Simulation summary

r2SCAN predicts that hexagonal Sr3AuGa3Ge2 (P-62m) has an avg. Bader vol. (Sr) of 18.8 Å³, an avg. Bader vol. (Au) of 28.6 Å³, an avg. Bader vol. (Ga) of 21.9 Å³ and an avg. Bader vol. (Ge) of 30.6 Å³.

r2SCAN predicts that tetragonal LaMg2Sn2 (I4/mmm) has an avg. Bader vol. (La) of 26.8 Å³, an avg. Bader vol. (Mg) of 7.8 Å³ and an avg. Bader vol. (Sn) of 45.6 Å³.

r2SCAN gives triclinic ZrPd4Au7 (P-1) an avg. Bader vol. (Zr) of 12.4 Å³, an avg. Bader vol. (Pd) of 16.0 Å³ and an avg. Bader vol. (Au) of 17.9 Å³.

r2SCAN predicts that Li2AgF4 (C2/c) has an avg. Bader vol. (Li) of 2.8 Å³, an avg. Bader vol. (Ag) of 16.7 Å³ and an avg. Bader vol. (F) of 13.5 Å³.

r2SCAN predicts that orthorhombic Tb5Ni2In4 (Pbam) has an avg. Bader vol. (Tb) of 19.0 Å³, an avg. Bader vol. (Ni) of 20.6 Å³ and an avg. Bader vol. (In) of 30.1 Å³.

r2SCAN+rVV10 predicts that tetragonal GeBSe4 (I4_1/a) has an avg. Bader vol. (Ge) of 14.9 Å³, an avg. Bader vol. (B) of 7.0 Å³ and an avg. Bader vol. (Se) of 28.4 Å³.

r2SCAN+rVV10 predicts that monoclinic K2PuSnS4 (P2/m) has an avg. Bader vol. (K) of 21.0 Å³, an avg. Bader vol. (Pu) of 19.7 Å³, an avg. Bader vol. (Sn) of 21.4 Å³ and an avg. Bader vol. (S) of 31.9 Å³.

r2SCAN gives monoclinic HfSnSi2O7 (C2) an avg. Bader vol. (Hf) of 10.3 Å³, an avg. Bader vol. (Sn) of 19.1 Å³, an avg. Bader vol. (Si) of 2.8 Å³ and an avg. Bader vol. (O) of 14.9 Å³.